Crystal  Space group  System  Theory  Remark  Result
NaNiFeF6  P-31c, No. 163  -  r2SCAN+U  -  electric field gradient V_zz at Na -0.065 ×10²¹ V/m²; asymmetry parameter of the electric field gradient at Na 0.00; magnitude of the Na quadrupole coupling constant 0.164 MHz; highest pure quadrupole resonance frequency of sodium 0.082 MHz; electric field gradient V_zz at Ni 0.29 ×10²¹ V/m²; asymmetry parameter of the electric field gradient at Ni 0.00
Hf2W  I4/mmm  -  PBEsol  -  lowest ω_opt(Γ) (< 0 if imaginary) 97.26 cm^-1
amorphous Y2O3  -  interstitial C, mean over sites  r²SCAN  the same calculation in HSE06 failed its lab check; a learned potential made the glass  (3+/4+) CTL above the VBM 2.52 eV; (2+/3+) CTL above the VBM 1.06 eV; (+/2+) CTL above the VBM 2.85 eV; (0/+) CTL above the VBM 2.90 eV; acceptor ionization energy (-/0) 2.54 eV; (2-/-) CTL above the VBM 2.88 eV
Sr3Mn2FeO9  P-3m1  at 300 K  r2SCAN+U  -  phonon frequency below which 50% of the heat is carried 90 cm^-1; phonon frequency below which 90% of the heat is carried 259 cm^-1
MgGa2Ge  P4/mmm  -  r²SCAN  -  unscreened Drude ħω_p 10.24 eV; lowest principal unscreened plasma frequency 9.66 eV; lowest-energy plasmon 14.19 eV; −ε_1/ε_2 at 633 nm 1.7; solar-weighted absorptance of an optically thick sample 14 %; visible transmittance T_vis at a film thickness of 10 nm 13 %
RhPtZnAl  P4mm, No. 99  -  r²SCAN  elastically unstable  C11 218 GPa; C12 233 GPa; C13 158 GPa; C33 306 GPa; C44 105 GPa; C66 108 GPa
Pd7Zn8  Immm, No. 71  -  r²SCAN  -  ρ_calc 10.09 g/cm^3; energy above the convex hull of competing phases 7 meV atom⁻¹; cohesion energy 3.26 eV atom⁻¹; electronic density of states at the Fermi level N(E_F) 0.22 per eV per atom
Y3MoO6  R-3  -  r2SCAN+U  -  paramagnetic Curie–Weiss temperature -2.8 K